r²SCAN+rVV10 predicts that Cs2SnBr6 (P-3m1) has a calculated density of 4.58 g/cc, an energy above the lowest-energy combination of other phases of 32 meV/atom and an atomisation energy per atom of 2.97 eV atom⁻¹. DFT-PBEsol predicts that B3 BeS (+1.6% [111] uniaxial strain) has a lowest Γ-point phonon frequency excluding acoustic modes (imaginary reported as negative) of 558.7 1/cm, a lattice thermal conductivity (κxx + κyy + κzz)/3 at 300 K of 166.7 W/m-K, a κL perpendicular to c at 300 K of 169.9 W/m-K, a c-axis κ_lat at 300 K of 160.2 W/m-K and an average lattice thermal conductivity of the isotopically pure crystal at 300 K of 182.6 W/m-K.